Computed values

We ran DFT (PBEsol) on cubic lead titanate (space group Pm-3m) and found that its unit cell volume (Z = 1) is 60.30 Å³ and its volume per atom is 12.06 Å³.
We ran DFT (LDA) on TaSTe (space group R3m) and found that its unit cell volume (hexagonal axes, 9 atoms) is 191.8 Å³.
When monoclinic CaBi2SiO6 (space group P21/c) is calculated with r2SCAN+rVV10, the unit cell volume is 567.6 Å³ and the number of formula units Z is 4.
When monoclinic La7InTa8O8N16 (space group Cm) is calculated with hybrid DFT (HSE06), the unit cell volume (Z = 2) is 1052 Å³.
When trigonal In2Cu (space group P-3m1) is calculated with MS1, the unit cell volume is 123.8 Å³ and the number of formula units Z is 2.
When AlB2N2P (space group I-4m2) is calculated with DFT (r2SCAN), the unit cell volume (Z = 2) is 112.2 Å³.
We ran DFT (r2SCAN) on tetragonal YSnS (space group P4/nmm) and found that its unit cell volume (Z = 2) is 142.8 Å³.
When monoclinic Zr2Sn3S7Se3 (space group Cm) is calculated with HSE06+D3, the unit cell volume (Z = 2) is 734.0 Å³ and the volume per atom is 24.47 Å³.
When tetragonal Al4TaC5 (space group I4/m) is calculated with DFT (PBEsol), the unit cell volume (Z = 2) is 198.8 Å³ and the volume per atom is 9.940 Å³.
When α-zirconium (space group P63/mmc) is calculated with DFT (LDA), the unit cell volume (2 atoms) is 43.58 Å³.
When monoclinic Lu2ZrO5 (space group C2/m) is calculated with DFT (r2SCAN), the unit cell volume is 421.8 Å³, the number of formula units Z is 4 and the volume per atom is 13.18 Å³.
We ran DFT (r2SCAN) on hexagonal Mo3N2 (space group P63/mmc) and found that its unit cell volume (Z = 2) is 111.9 Å³.
When tetragonal AgCdHgBSe4 (space group I-4) is calculated with r2SCANh, the unit cell volume (16 atoms) is 381.6 Å³.
We ran optB88-vdW on monoclinic NaNCO (space group Cm) and found that its unit cell volume (Z = 2) is 109.2 Å³.
We ran hybrid DFT (HSE06) on MnCu2Al3 (space group Cmmm) (remark: doubtful: it relaxed to a cell whose proportions differ from the given one's by over 8%) and found that its unit cell volume (12 atoms) is 167.8 Å³.
We ran DFT (PBE) on cubic CsRbF2 (space group Fd-3m) and found that its unit cell volume is 1669 Å³ and its number of atoms in the cell is 64.